Computed values

2H-NbS2 by r2SCAN+rVV10 → distance to the next valence band of its spin 0.00 eV
sodium cadmium neptunium sulfide (Na3Cd2NpS6) in C2/m by DFT-r2SCAN → distance to the next valence band of its spin 0.11 eV
bismuth manganese oxide (Bi3Mn2O7) in Cm by r2SCAN+U → distance to the next valence band of its spin 0.37 eV
Sr3CaMnTi3O12 in Pma2 by r2SCAN+U → distance to the next valence band of its spin 0.00 eV
CuRuTaO6 in P42nm by DFT-r2SCAN → distance to the next valence band of its spin 0.05 eV
CeAl2CmO6 in Imm2 by r2SCAN+U → distance to the next valence band of its spin 2.39 eV, distance to the valence top of the other spin 1.68 eV
Tl2Au2UTe4 in C2/m by r2SCAN+rVV10 → distance to the next valence band of its spin 0.04 eV
Rb2Na2CmO4 in C2/m by DFT-r2SCAN → distance to the next valence band of its spin 0.22 eV
C3H7CoNO7 in P212121 by r2SCAN+U+rVV10 → distance to the next valence band of its spin 0.00 eV
Na3Li3MnI8 in R-3m by r2SCAN+U+rVV10 → distance to the next valence band of its spin 0.12 eV
CsMnI2Br in I4cm by r2SCAN+U+rVV10 → distance to the next valence band of its spin 0.06 eV
lanthanum technetium oxide (La5Tc2O12) in C2/m by DFT-r2SCAN → distance to the next valence band of its spin 0.01 eV